First-principles data

CeYb(PO4)2 (space group C2)
functional: r2SCAN+U
spin polarisation of current: 100 %

K4LiCe3Se8 (space group R-3m)
functional: r2SCAN+rVV10
spin polarisation of current: 100 %

CsCeSeF2 (space group Cmcm)
functional: r2SCAN+rVV10
spin polarisation of current: 100 %

Rb2Cu3PaCl12 (space group C2/m)
functional: r2SCAN+U+rVV10
spin polarisation of current: 98 %

Cu2PtF6 (space group C2/c)
functional: r2SCAN+U+rVV10
spin polarisation of current: 49 %

Zn2Cr2O7 (space group C2/c)
functional: r2SCAN+U
spin polarisation of current: 100 %

Rb3Na2MgF9 (space group P-3m1)
functional: r2SCAN
spin polarisation of current: -100 %

US4I (space group P-1)
functional: r2SCAN+rVV10
spin polarisation of current: 5 %